{"formula": "MoCu4 intermetallic", "sg": "R-3m", "xc": "BEEF-vdW", "volume of the unit cell (hexagonal axes, 15 atoms) [Å³]": 199.0}
{"formula": "silver tungsten oxide (Ag4WO5)", "sg": "I4/m", "xc": "GAM", "volume of the unit cell [Å³]": 311.0, "number of formula units Z": 2}
{"formula": "hafnium cobalt platinum silicide (HfCoPt2Si4)", "sg": "Pm", "xc": "PET-OMat-S (machine-learned potential)", "volume of the unit cell (8 atoms) [Å³]": 119.0, "volume per atom [Å³]": 14.87}
{"formula": "TiFe2Co3 intermetallic", "sg": "Cmmm", "xc": "r2SCAN meta-GGA", "volume of the unit cell (Z = 4) [Å³]": 289.7}
{"formula": "PbGeSi2O8", "sg": "Immm", "xc": "DFT-LDA", "volume of the unit cell [Å³]": 227.9, "number of atoms in the cell": 24}
{"formula": "Bi3NbMoO8Cl4", "sg": "P21/m", "xc": "r2SCAN+rVV10", "volume of the unit cell [Å³]": 581.1, "number of atoms in the cell": 34, "volume per atom [Å³]": 17.09}
{"formula": "GeTa4C4Sn", "sg": "I-4", "xc": "DFT (PBEsol)", "volume of the unit cell [Å³]": 317.7, "number of formula units Z": 2}
{"formula": "Fe2CoGa intermetallic", "sg": "Fm-3m", "xc": "DFT (PBEsol)", "volume of the unit cell (16 atoms) [Å³]": 181.5, "volume per atom [Å³]": 11.34}
{"formula": "Rb4BiSc(IO3)10", "sg": "C2", "xc": "r2SCAN meta-GGA", "volume of the unit cell (92 atoms) [Å³]": 1562}
{"formula": "lead germanide (PbGe7)", "sg": "P3m1", "xc": "DFT (PBE)", "volume of the unit cell [Å³]": 208.5, "number of formula units Z": 1}
{"formula": "titanium vanadium germanide (Ti4VGe3)", "sg": "P-31m", "xc": "DFT (PBEsol)", "volume of the unit cell [Å³]": 242.7, "number of atoms in the cell": 16}
{"formula": "copper zirconium selenide (Cu2ZrSe3)", "sg": "C2/m", "xc": "HSE06 hybrid DFT", "volume of the unit cell [Å³]": 515.3, "number of formula units Z": 4}
{"formula": "Pt3PdGe2Si2", "sg": "Pm", "xc": "DFT (PBEsol)", "volume of the unit cell (Z = 1) [Å³]": 123.4}
{"formula": "MnCu3In4 intermetallic", "sg": "I4/mmm", "xc": "SevenNet-0 (machine-learned potential)", "volume of the unit cell [Å³]": 280.1, "number of formula units Z": 2}
{"formula": "YAl3C3", "sg": "P63/mmc", "xc": "r2SCAN+rVV10", "volume of the unit cell (14 atoms) [Å³]": 174.4}
{"formula": "strontium copper phosphide (SrCuP)", "sg": "P63/mmc", "xc": "DFT-LDA", "volume of the unit cell (6 atoms) [Å³]": 117.2}